Compound & Symmetry & Functional & Magnetic moment per formula unit [μB] \\
\hline
CdZn$_3$S$_4$ & P$\bar{4}$3m, #215 & DFT-HSE06 & 0.00 \\